Computed values

Compound  Symmetry  Theory  Result
In2AgSb  Amm2, no. 38  DFT (PBEsol)  conventional cell volume 223.2 Å³; number of atoms in the cell 8; volume per atom 27.90 Å³
Mn2ReN3  P63/mmc, no. 194  r2SCAN meta-GGA  conventional cell volume 126.6 Å³; number of formula units Z 2; volume per atom 10.55 Å³
SnNi2SeS2  C2/m, no. 12  r²SCAN+rVV10  conventional cell volume 418.4 Å³; number of atoms in the cell 24
Re4Os2Ir  Cmcm, no. 63  r²SCANh  conventional cell volume 398.7 Å³; number of formula units Z 4
MgNi5As2  Immm, no. 71  r2SCAN meta-GGA  conventional cell volume (Z = 2) 210.1 Å³
W2CuRuIr2Rh2  C222, no. 21  HSE06 hybrid DFT  conventional cell volume 221.9 Å³; number of formula units Z 2; volume per atom 13.87 Å³
PtLi2Cu4  I4/mmm, no. 139  DFT (PBEsol)  conventional cell volume (14 atoms) 187.0 Å³; volume per atom 13.36 Å³
NaAlMnO4  P6222, no. 180  PBE+U  conventional cell volume 327.4 Å³; number of formula units Z 3
K4GeBr6  P4/mnc, no. 128  r²SCAN+rVV10  conventional cell volume 694.8 Å³; number of atoms in the cell 22
RbBaSrO6Br  R3m, no. 160  r2SCAN meta-GGA  conventional cell volume (hexagonal axes) 514.8 Å³; number of formula units Z 3
Ti3Sn  I4/mmm  r2SCAN meta-GGA  conventional cell volume (8 atoms) 143.5 Å³
La8GaTa6TcO32  P1  r²SCANh  conventional cell volume 647.5 Å³; number of formula units Z 1; volume per atom 13.49 Å³
Y2Ir3Rh  R-3m, no. 166  HSE06 hybrid DFT  conventional cell volume (hexagonal axes, Z = 3) 316.5 Å³
CaSrNF  R3m, no. 160  HSE06 hybrid DFT  conventional cell volume (hexagonal axes, 12 atoms) 215.0 Å³
Zr3Si5C8  P3m1, no. 156  PET-OMAD-S (machine-learned potential)  conventional cell volume (Z = 1) 199.7 Å³; volume per atom 12.48 Å³
Li3In2Se4F  Cmc21, no. 36  r2SCAN meta-GGA  conventional cell volume 3682 Å³; number of formula units Z 16
W2RhB2  Immm  r2SCAN meta-GGA  conventional cell volume 111.3 Å³; number of formula units Z 2
Hf2AgIn  P4mm  PET-OMat-S (machine-learned potential)  conventional cell volume 84.97 Å³; number of formula units Z 1
high-temperature monoclinic BiPO4  -  HSE06 hybrid DFT  conventional cell volume (12 atoms) 166.6 Å³; volume per atom 13.88 Å³
PtNi2Al  I-4m2, no. 119  AM05  conventional cell volume (8 atoms) 97.61 Å³; volume per atom 12.20 Å³
K4BN2Cl  Fdd2, no. 43  r2SCAN meta-GGA  conventional cell volume (64 atoms) 1703 Å³
Ba(SeH)I  C2/m, no. 12  r²SCAN+rVV10  conventional cell volume 553.8 Å³; number of formula units Z 4
Hg7S3Te4  R3m  Stillinger-Weber (force field)  conventional cell volume (hexagonal axes) 1246 Å³; number of atoms in the cell 42
Sc2PtAuSnSb  Pmm2, no. 25  HSE06 hybrid DFT  conventional cell volume 131.3 Å³; number of atoms in the cell 6
diamond cubic Si  -  r2SCAN meta-GGA  conventional cell volume (8 atoms) 161.3 Å³; volume per atom 20.16 Å³
BAlPSb  I212121  r2SCAN meta-GGA  conventional cell volume (Z = 8) 615.1 Å³
TlAg2GaTe4  I-4  HSE06+D3  conventional cell volume 498.9 Å³; number of formula units Z 2; volume per atom 31.18 Å³
clinopyroxene CaZnGe2O6  C2/c, no. 15  HSE06 hybrid DFT  conventional cell volume 483.6 Å³; number of atoms in the cell 40
wurtzite ZnO  P63mc  DFT (PBE)  conventional cell volume (Z = 2) 49.31 Å³; volume per atom 12.33 Å³
AlTi4N3 MAX phase  -  r²SCAN+D4  conventional cell volume (Z = 2) 178.6 Å³
CrNi2Al  P42/mmc, no. 131  r2SCAN meta-GGA  conventional cell volume 193.6 Å³; number of atoms in the cell 16; volume per atom 12.10 Å³
LaAuGe2  P21/m, no. 11  r2SCAN meta-GGA  conventional cell volume 177.7 Å³; number of formula units Z 2